First-principles data

| Crystal | Space group | Case | Functional | Result | lab value |
|---|---|---|---|---|---|
| NaCd2SbTe | P63mc | temperature: 600 | PET-MAD, anharmonic (SCPH), on a structure that the potential relaxed and DFT didn't | S$_{vib}$ (600 K, SCPH, MLIP) 327.5 J/(mol K) | - |
| antifluorite Li$_{2}$S | Fm$\bar{3}$m, cubic | at 15 GPa | PBE | lowest ω$_{opt}$(Γ) (< 0 if imaginary) 469.3 1/cm; orientation-averaged linear thermal expansion coefficient α$_{L}$(300 K) 8.584 ppm/°C; overall Grueneisen parameter (T = 300 K) 0.967; molar heat capacity at constant pressure and 300 K 55.92 J/(mol K); entropy S at T = 298.15 K 45.63 J/(mol K) | Li2S (cubic, Fm-3m) at ambient pressure: standard entropy 63 J/(mol K) |
| ZnAg$_{2}$Mg | Fm$\bar{3}$m, cubic | - | PET-OMAD-S (machine-learned potential) | lowest ω$_{opt}$(Γ) (< 0 if imaginary) 98.29 1/cm; orientation-averaged linear thermal expansion coefficient α$_{L}$(300 K) 23.30 ppm/°C; overall Grueneisen parameter (T = 300 K) 2.452; molar heat capacity at constant pressure and 300 K 100.36 J/(mol K); entropy S at T = 298.15 K 160.80 J/(mol K) | - |
| ZrAsP | P4/nmm, tetragonal | - | a learned potential, harmonic, on a structure that the potential relaxed and DFT didn't | upper edge divided by lower edge of the lowest-frequency gap in the phonon spectrum computed with a machine-learning force field (1 without a gap) 1.12; ZPE (MLIP) 38.2 meV atom⁻¹; S$_{vib}$ (298 K, MLIP) 84.0 J/(mol K) | - |